crystal & space group & case & functional & remark & result \\
\hline
chalcopyrite MgSiAs₂ & - & Vac_As defect & r2SCAN with HSE06 band edges & - & transition level above valence band (0/-1) 1.01 eV; transition level below conduction band (0/-1) 0.80 eV \\
trigonal UGd₂Li₆N₆ & P-31m & - & r²SCAN & - & energy above hull 0.0 meV/atom; cohesive energy 4.63 eV/atom; density 6.50 g/cm³; formation energy with spin-orbit coupling -1.200 eV/atom \\
SrTb2S4 & Pnma & - & r²SCAN & - & nearest neighbours (Tb–S) 2.69 Å; nearest neighbours (Sr–S) 3.10 Å \\
InAlP₂(110) contacted by Mo₃Si & - & - & r2SCAN with HSE06 band edges & this method failed a lab check: a barrier's change between two contacts on one III–V crystal; this method failed a lab check: a barrier's change between two nitrides or other such compounds on Si or Ge & electron barrier 0.94 eV; hole barrier 1.29 eV \\
La2ScPd2 & P4/mbm & - & r²SCAN & elastically unstable & elastic constant (C11) 65.2 GPa; elastic constant (C12) 78.6 GPa; elastic constant (C13) 58.7 GPa; elastic constant (C33) 90.2 GPa; elastic constant (C44) 19.9 GPa; elastic constant (C66) 12.1 GPa \\
monoclinic Al₃In₂N₅ & C2 & (100) surface plane, thickness t = 14.6 Å & HISS & - & surface electron affinity 2.71 eV \\
Ca2CoRhSn4 & Amm2 & - & r²SCAN & - & elastic constant (C11) 110 GPa; elastic constant (C12) 73.2 GPa; elastic constant (C13) 32.4 GPa; elastic constant (C22) 126 GPa; elastic constant (C23) 28.6 GPa; elastic constant (C33) 91.7 GPa \\
hexagonal NiHfP & P-6m2 & - & r²SCAN & - & plasma frequency 4.66 eV; rms Fermi velocity 4.69 ×10⁵ m/s; resistivity times mean free path 11.3 ×10⁻¹⁶ Ω m²; lowest plasma frequency 4.58 eV; highest plasma frequency 4.82 eV; resistivity times mean free path along best axis 9.85 ×10⁻¹⁶ Ω m² \\